Calculated properties

According to HSE, WSrBa₂O₆ (space group #148) has a unit cell volume (hexagonal axes) of 473.1 Å³, a number of atoms in the cell of 30 and a volume per atom of 15.77 Å³.
At the PET-OMat-S (machine-learned potential) level, SnGeSi4 (space group P3m1) shows a unit-cell volume of 139.6 Å³ and a number of atoms in the cell of 6.
According to r²SCAN, bcc molybdenum has a cell volume V of 31.30 Å³ and a number of atoms in the cell of 2.
At the LDA+U level, TiCa₃O₅ (space group #140) shows a unit-cell volume (36 atoms) of 445.8 Å³.
At the PET-MAD-S 1.6 (machine-learned potential) level, rocksalt vanadium monoxide (remark: not the ground state) shows a cell volume V of 72.19 Å³ and a number of formula units Z of 4.
At the r²SCAN level, Ta₈SbSe (space group #131) shows a cell volume V of 714.8 Å³ and a number of atoms in the cell of 40.
According to PET-MAD-S 1.6 (machine-learned potential), SrFeN2 (space group Cmce) has a cell volume V (32 atoms) of 436.6 Å³.
At the LDA level, 2H-tungsten diselenide shows a unit cell volume (6 atoms) of 116.7 Å³.
According to GGA-PBE, AuCa₂As (space group #225) has a conventional cell volume of 384.3 Å³ and a number of atoms in the cell of 16.
According to PBE+D3, Li2CdPb (space group Fm-3m) has a volume of the unit cell of 310.6 Å³, a number of atoms in the cell of 16 and a volume per atom of 19.41 Å³.
According to GGA-PBE, Nb₂YLaO₈ (space group #3) has a conventional cell volume (12 atoms) of 158.8 Å³.
At the r²SCAN+U level, Sr2FeSbO6 (space group I4/m) shows a unit-cell volume of 249.4 Å³ and a number of atoms in the cell of 20.